Calculated properties

| Compound | Symmetry | Functional | Result |
|---|---|---|---|
| Ti4VB6 | Cmmm | DFT (r2SCAN) | mean Bader charge (Ti) 1.30 e; mean Bader charge (V) 1.31 e; mean Bader charge (B) -1.08 e |
| Sr2Pt3O8 | C2/m | DFT (r2SCAN) | mean Bader charge (Sr) 1.65 e; mean Bader charge (Pt) 1.57 e; mean Bader charge (O) -1.00 e |